[HSE06 hybrid DFT] MgVO5P (space group P-1): magnitude of the largest V magnetic moment within atomic spheres = 1.50 μ_B
[HSE06 hybrid DFT] Li7FeO5F (space group P1): magnitude of the largest Fe magnetic moment within atomic spheres = 3.04 μ_B, magnitude of the largest O magnetic moment within atomic spheres = 0.13 μ_B